First-principles data

RbPt2S3 (space group R-3m, No. 166) was studied in DFT-r2SCAN, where its net moment per formula unit equals 0.00 μB.
Eu2Co17 (space group R-3m, No. 166) was studied in DFT-r2SCAN, where its net moment per formula unit equals 15.64 μB.
Within HSEsol, BaSrCrO4 (space group P2_1/m, No. 11) (remark: other calculations of this phase find no net moment) is found to have a net moment per formula unit of 2.00 μB.
Within r2SCAN+U, Co5O8 (space group C2, No. 5) is found to have a net moment per formula unit of 0.00 μB.
Cs2Ba2Mg7Ga4F24 (space group Fd-3m, No. 227) was studied in DFT-r2SCAN, where its net moment per formula unit equals 0.00 μB.
CaWMnP2 (space group I-4m2, No. 119) was studied in MVS (remark: another spin order may be lower), where its net moment per formula unit equals 3.08 μB.
Within DFT-r2SCAN, Mn4SSeTe2 (space group R3m, No. 160) (remark: another spin order may be lower) is found to have a net moment per formula unit of 20.00 μB.
Within r2SCAN+U, Ra2CuO3 (space group Cmcm) is found to have a net moment per formula unit of 0.00 μB.
Within r2SCANh, SrSb2 (space group P2_1/m, No. 11) is found to have a net moment per formula unit of 0.00 μB.
Within DFT-PBEsol, Sr2TiRuO6 (space group Fm-3m, No. 225) is found to have a net moment per formula unit of 1.94 μB.
Within r2SCAN+D3, orthorhombic perovskite TbFeO3 (remark: in its own antiferromagnetic order; 4f moments left out) is found to have a net moment per formula unit of 0.00 μB.
Within DFT-r2SCAN, CaGa2AlON3 (space group P63mc) is found to have a net moment per formula unit of 0.00 μB.
Within r2SCAN+U+rVV10, TlAgCoCl4 (space group I-4, No. 82) is found to have a net moment per formula unit of 3.00 μB.
Within DFT-PBEsol, FeCoNi2 (space group F-43m, No. 216) is found to have a net moment per formula unit of 5.57 μB.
Ni2GeSi3 (space group R3m, No. 160) was studied in DFT-r2SCAN, where its net moment per formula unit equals 0.00 μB.
Within DFT-r2SCAN, Ba2Si (space group Pnma, No. 62) is found to have a net moment per formula unit of 0.00 μB.
Within DFT-r2SCAN, TaS3 (space group C2/m, No. 12) is found to have a net moment per formula unit of 0.00 μB.
Within r2SCAN+rVV10, SrNb6O (space group P4/nmm, No. 129) is found to have a net moment per formula unit of 0.00 μB.
Within DFT-r2SCAN, K2AuP (space group Cmcm, No. 63) is found to have a net moment per formula unit of 0.00 μB.
Within PBE+D3(BJ), HfMo2ReS8 (space group P3m1, No. 156) is found to have a net moment per formula unit of 0.48 μB.
K2ReBr6 (space group C2/m, No. 12) was studied in r2SCAN+rVV10, where its net moment per formula unit equals 0.00 μB.
Ni3Co2Cu (space group P-3m1) was studied in r2SCAN+rVV10, where its net moment per formula unit equals 5.91 μB.
Within r2SCAN+rVV10, CdF2·2H2O (space group P42/nmc) is found to have a net moment per formula unit of 0.00 μB.
Within r2SCAN-L, Fe2Pd3Ni (space group C2/m) (remark: another spin order may be lower) is found to have a net moment per formula unit of 7.77 μB.
Within LDA (VWN), TbPdAl5 (space group P4/mmm, No. 123) (remark: another spin order may be lower) is found to have a net moment per formula unit of 5.67 μB.
Ce5Zr2O12 (space group C2/m) was studied in r2SCAN+U, where its net moment per formula unit equals 4.00 μB.
KTiS2 (space group R-3m) was studied in WC (remark: other calculations of this phase find no net moment), where its net moment per formula unit equals 0.87 μB.
Within r2SCAN+D4, ScHO (space group F-43m, No. 216) is found to have a net moment per formula unit of 0.00 μB.
Within r2SCAN+D3(BJ), V2Mo2S4TeSe3 (space group Pm, No. 6) (remark: another spin order may be lower) is found to have a net moment per formula unit of 1.77 μB.
Mn2Fe4GeSi (space group R-3m, No. 166) was studied in DFT-r2SCAN, where its net moment per formula unit equals 0.00 μB.
Within DFT-r2SCAN, NaLiO (space group R-3) is found to have a net moment per formula unit of 0.00 μB.
Within HISS, PdMn7 (space group Fm-3m, No. 225) (remark: doubtful: the cells may be in different spin or electronic states, so their differences needn't come from the stated change; another spin order may be lower) is found to have a net moment per formula unit of 26.73 μB.